DFT results

Task: estimate the r2SCAN result for monoclinic Ti-Ta-W compound TiTa2W4 (space group No. 12).
Answer: cell volume V (Z = 2) 231.5 Å³

Task: estimate the r2SCAN result for rhombohedral Ag-Zn-Ga compound AgZn6Ga (space group No. 148).
Answer: cell volume V (hexagonal axes) 363.8 Å³, number of atoms in the cell 24 and volume per atom 15.16 Å³

Q: What does PBEsol give for monoclinic BaCd3Sn2O8 (barium cadmium tin oxide) (space group No. 6)?
A: The cell volume V is 190.4 Å³ and the number of formula units Z is 1.

Q: What does SevenNet-l3i5 (machine-learned potential) give for orthorhombic bismuth orthovanadate (space group No. 65)?
A: The cell volume V (Z = 2) is 155.1 Å³ and the volume per atom is 12.93 Å³.